vdW-DF-cx gives SnCsSbBr₆ (P312) a volume of the unit cell (Z = 1) of 379.2 Å³.
PET-OMat-S (machine-learned potential) gives MnMgTe₂ (R3m) (remark: not the ground state) a volume of the unit cell (hexagonal axes, Z = 3) of 399.9 Å³.